Simulation summary

YNi2 [Fd-3m] | r2SCAN | optical absorption per unit volume of a small spherical particle in water between 400 and 700 nm 15 μm²/μm³ | optical absorption per unit volume of a small spherical particle in water between 700 and 1350 nm 4.2 μm²/μm³
BaZnTe2O7 [Ama2] | r2SCAN | total-energy difference E(nonpolar reference) − E(polar) 184 meV/atom
Sr2MgMoO6 [I4/m], Mg-on-Sr antisite defect (MgSr), at the chemical potential limit most favorable to the defect | r²SCAN with HSE06 band edges | formation energy with the Fermi level at midgap 2.15 eV
LiPaAt6 [C2] | r²SCAN+rVV10 | Vzz(Li) -0.054 ×10²¹ V/m² | quadrupole asymmetry parameter for lithium 0.95 | magnitude of CQ(Li) 0.052 MHz | highest nuclear quadrupole resonance frequency of lithium 0.030 MHz | Vzz(Pa) -1.22 ×10²¹ V/m² | quadrupole asymmetry parameter for protactinium 0.70
Zn3BeTe4 [P-43m] | r²SCAN+rVV10 | phonon cutoff frequency 431 1/cm | frequency of the highest longitudinal optical (LO) mode at the Γ point 431 1/cm | first moment of the normalized phonon density of states 163 1/cm | Debye temperature from the mean lattice vibrational frequency 313 K | largest phonon band gap 196 1/cm | zero-point energy 30.4 meV/atom
HfCoZn2 [Pmmn] | r²SCAN+SOC | Hf orbital moment for magnetization along the c axis -0.004 μ_B | Co orbital moment for magnetization along the c axis 0.082 μ_B | m_orb(Hf) for M ∥ b -0.011 μ_B | m_orb(Co) for M ∥ b 0.059 μ_B
δ-Ni3Sb, neutral Sb vacancy (VSb), in the antimony-rich limit | r2SCAN (remark: ends as Ni on Sb's site beside a vacancy of Ni) | energy of formation 1.72 eV
Sb2O(SO4)(TeO3) [P-1] | HSE06 | calculated smallest direct gap 4.88 eV | calculated Eg (with SOC) 4.61 eV | calculated direct gap Eg,dir with spin-orbit coupling included 4.81 eV
AgCuCdSiSe4 [I-4], uniaxial [110] strain of +2.4% | r²SCAN+D3(BJ) | strain energy 2.362 meV/atom | applied uniaxial stress (σ > 0 for tension) 1.354 GPa
bcc V (100) deposited on cubic BaNbO3 (100) | r²SCAN+rVV10 | interfacial work of separation 4.50 J m⁻² | shortest interatomic distance across the interface 1.96 Å | Φ(V) − Φ(BaNbO3) 1.61 eV
Ba6Pd2O [P21/c] | r2SCAN | Vzz(O) -1.27 ×10²¹ V/m² | quadrupole asymmetry parameter for oxygen 0.56 | magnitude of CQ(O) 0.788 MHz | highest nuclear quadrupole resonance frequency of oxygen 0.224 MHz
Au2InTe [P4/mmm] | r2SCAN | mean net atomic charge of Au from Bader analysis -0.51 e | mean net atomic charge of In from Bader analysis 0.76 e | mean net atomic charge of Te from Bader analysis 0.26 e
Pt2Te3 [R-3m], at a temperature of 600 K | r²SCAN+rVV10 | median free path ℓ of the phonons that carry heat 22 nm | median heat-carrier speed 1.6 km/s | median phonon lifetime (heat-carrying modes) 11 ps
glassy Hf0.3333O0.6667, B in an interstitial position (B_{i}), mean value for the sites sampled | r2SCAN (remark: the same calculation in HSE06 failed its lab check; a learned potential made the glass) | ε(3+/2+) − Ev 3.61 eV | ε(2+/1+) − Ev 2.94 eV | ε(3+/1+) − Ev 3.27 eV
Cu2Zn(SO3)2·2H2O [P21/c] | r2SCAN | ΔE_hull 89 meV/atom | cohesive energy Ec 3.87 eV atom⁻¹ | density ρ 3.67 g cm⁻³
Zr2Nb4Fe7 [R-3m], double counting: fixed, bands: pbesol, kelvin: 600 | PBEsol+DMFT at 600 K with a fixed double counting, paramagnetic | band gap of the paramagnetic state from DMFT 0.0 eV | ratio of the DMFT effective mass to the band mass 2.26 | Sommerfeld constant per formula unit calculated within DMFT 160.0 mJ/(mol K²) | largest long-lived local moment along one axis in paramagnetic DMFT 1.09 μ_B | maximum instantaneous local moment along a single axis (DMFT) 2.09 μ_B
FeCo2PtN [P4/mmm], (001) plane strained biaxially by -2% | PBEsol | lattice parameter a 3.664 Å | unit-cell parameter c 3.878 Å | density ρ 12.21 g cm⁻³ | avg. NN distance rNN 2.005 Å | min. Fe–1NN distance 1.939 Å | longest Fe–neighbour distance in the first coordination sphere 1.939 Å
Sc3Ir2Pt [P4/mmm] | r2SCAN | interband imaginary permittivity ε″ at 3 eV 6.7 | interband imaginary permittivity ε″ at 5 eV 17
La3Al5O12 [Ia-3d] | r2SCAN | shear elastic modulus 95 GPa | Young's modulus (Y) 240 GPa
LiBC [P63/mmc], (11-20) surface plane, 5.5 Å thin film | revTPSS (remark: doubtful: it includes the strain energy of another functional's geometry) | γ_surf 2.73 J m⁻²
LiLa2TaS4O2 [P1] | PBEsol | bulk modulus K 65 GPa
Zn6SSe2Te3 [Pmm2] | Stillinger-Weber (force field) | V/N 25.2 Å^3/atom
VF4 [P21/c], (20-1) surface plane, F termination above F, F, V and F, from the bulk band edges | r²SCAN+U+rVV10 | surface electron affinity χ 6.83 eV
Mg6GaAl [P4/mmm] | r2SCAN | bulk modulus K 48 GPa